* Fm-3m PbSe(100) on Ia-3 AgSbF6(100): r2SCAN+rVV10 with HSE06 band edges VBO (PbSe relative to AgSbF$_6$) 3.11 eV